{"formula": "barium divanadate", "sg": "P-1", "case": "holes in the valence band", "xc": "r²SCAN+SOC", "remark": "The holes are so heavy that they may hop rather than move in bands, which the calculation assumes", "highest power factor normalised by the relaxation time at 300 K [×10¹⁰ W/(m K² s)]": 9.0, "highest power factor normalised by the relaxation time at 600 K [×10¹⁰ W/(m K² s)]": 8.4, "highest power factor normalised by the relaxation time at 900 K [×10¹⁰ W/(m K² s)]": 8.1}
{"formula": "Al2SiTe", "sg": "I-42d", "case": "electrons", "xc": "r²SCAN+SOC", "highest power factor normalised by the relaxation time at 300 K [×10¹⁰ W/(m K² s)]": 9.5, "highest power factor normalised by the relaxation time at 600 K [×10¹⁰ W/(m K² s)]": 26, "highest power factor normalised by the relaxation time at 900 K [×10¹⁰ W/(m K² s)]": 50}